Simulation summary

With r2SCAN+rVV10, we obtain for TlAg2EuTe4 [No. 99] (remark: the magnetic order is undecided) a magnetization M of 0.86 μB/atom.
Calculations on rock-salt NbC [No. 225] with PBE+SOC yield a DOS within ~0.2 eV of E_F of 0.358 states/eV per atom and an average v_F of 8.135 10⁵ m/s.
With DFT (r2SCAN), we obtain for Ca2Rh9B6 [No. 191] a ρ of 7.74 g/cm³, an energy above the convex hull of competing phases of 2 meV per atom, an atomisation energy per atom of 5.90 eV atom⁻¹ and an electronic DOS g(E_F) of 0.22 per eV per atom.
Calculations on SrBi2Te4 [No. 166] with hybrid DFT (HSE06) yield a computed minimum direct band gap of 1.31 eV.
With DFT (PBEsol), we obtain for Nb2InC MAX phase a formation energy from the elements of -0.52 eV atom⁻¹.
With DFT (PBEsol), we obtain for Lu [P63/mmc] (+2% uniaxial strain along [0001]) a DOS within ~0.2 eV of E_F of 1.679 states/eV per atom, an average v_F of 3.135 10⁵ m/s, an intraband plasma frequency ω_p (isotropic average) of 4.278 eV, a basal-plane Drude plasma energy ħω_p of 3.632 eV, an ω_p ∥ c of 5.340 eV and a direction-averaged resistivity scaling figure of merit (ρ_0λ) of 9.425 10⁻¹⁶ Ω m².
Calculations on Mo2AuGeC [No. 156] with DFT (PBE) yield a ρ of 10.73 g/cm³, an energy above the convex hull of competing phases of 129 meV per atom, an atomisation energy per atom of 5.43 eV atom⁻¹ and an electronic DOS g(E_F) of 0.59 per eV per atom.
Calculations on SrAgAs [No. 194] with DD-RSH-CAM with spin-orbit coupling yield a computed energy gap of 0.40 eV.
With r2SCAN+U, we obtain for Ni2O3 [R-3] a maximum local moment m_max of 1.55 μ_B, a J_s of 0.51 T and an energetic preference for ferromagnetism over the lowest-lying alternative ordering of 4 meV per magnetic atom.
Calculations on Ti2MoAl [No. 225] with DFT (r2SCAN) yield a ρ of 5.71 g/cm³, an energy above the convex hull of competing phases of 8 meV per atom, an atomisation energy per atom of 4.99 eV atom⁻¹ and an electronic DOS g(E_F) of 0.73 per eV per atom.
Calculations on ScHfNb2C4 [No. 160] with DFT (r2SCAN) yield a ρ of 8.01 g/cm³, an atomisation energy per atom of 7.49 eV atom⁻¹ and an electronic DOS g(E_F) of 0.27 per eV per atom.
With r2SCAN+U, we obtain for MnFe2O4 [No. 10] a formation energy from the elements of -1.67 eV atom⁻¹. As measured, MnFe2O4 (spinel, Fd-3m) has a formation enthalpy of -292.8 kcal/mol (298 K, galvanic cell EMF).
With DFT (r2SCAN), we obtain for Ba2InPuO6 [No. 225] a maximum local moment m_max of 2.77 μ_B, a J_s of 0.00 T and an energetic preference for ferromagnetism over the lowest-lying alternative ordering of -21 meV per magnetic atom.
Calculations on A15 Mo3Ge [Pm-3n] with DFT (PBE) yield a formation energy from the elements of -0.15 eV atom⁻¹. When it is measured, the formation enthalpy is -21 kJ/mol, or -0.0544 eV/atom.
Calculations on FeAsO4 [P21/c] with r2SCAN+U yield a ρ of 5.52 g/cm³ and an energy above the convex hull of competing phases of 23 meV per atom. In experiments on FeAsO4 (monoclinic, P21/c), the density is 4.32 g/cm³ (single crystal, specific gravity).
Calculations on H-phase Ti2AlN (-3% biaxial (0001) strain at constant perpendicular cell length) with AM05 yield a computed energy gap of 0.00 eV. In experiments on unstrained Ti2AlN (MAX phase, P63/mmc), the band gap is 0 eV (a metal, no gap).